With a dielectric-dependent hybrid+SOC, we obtain for a barium stannate/potassium tantalate heterostructure on a (001) NdScO3 substrate (remark: this method failed a lab check: barrier for electrons) an electron barrier from the first layer into the second of 0.453 eV.
Experiment gives MgWO4 (wolframite, P2/c) a highest zone-centre phonon of 916.8 cm⁻¹ (highest Raman-active mode (Ag); infrared modes not listed, Raman spectroscopy). With optPBE-vdW, we obtain for MgWO4 in Cmcm (remark: without LO-TO splitting) a highest zone-center phonon frequency of 952 cm-1.
With r2SCAN+U+rVV10, we obtain for Mn5SnBr12 (manganese tin bromide) in C2/m an energy above hull of 17 meV/atom, a density of 4.45 g/cm³ and a formation energy with spin-orbit coupling of -1.165 eV/atom.
Calculations on BaSrO4 (barium strontium oxide) in C2/m (at 8 GPa) with DFT (PBEsol) yield a longest distance from Ba to its first shell of neighbours of 2.633 Å and a change in volume of -10.47 %.
Calculations on the Li_Ca defect in orthorhombic CaSnO3 (under the most favorable growth conditions for the defect) with r2SCAN with HSE06 band edges yield a formation energy with Fermi level in mid gap of 1.11 eV.
Calculations on Ba3Si4P6 in P2_1/m with r2SCAN meta-GGA yield a vibrational free energy (50 K) of 44 meV/atom, a vibrational free energy (100 K) of 40 meV/atom, a vibrational free energy (200 K) of 24 meV/atom, a vibrational free energy (298 K) of -2 meV/atom, a vibrational free energy (600 K) of -120 meV/atom and a vibrational free energy (1000 K) of -336 meV/atom.
Calculations on BaNiCl6 in R-3m with PBEsol+DMFT yield a largest lasting moment of a d shell in the paramagnet of 0.019 μB and a largest instantaneous moment of a d shell of 1.169 μB.
Calculations on the Pd-Ag-Ga compound Pd3AgGa2 in P4/mmm with r2SCAN meta-GGA yield a states at the Fermi level per eV per atom of its element (Pd 4d) of 0.23, a states at the Fermi level per eV per atom of its element (Ag 4d) of 0.047, a states at the Fermi level per eV per atom of its element (Ga 4s) of 0.067 and a states at the Fermi level per eV per atom of its element (Ga 4p) of 0.31.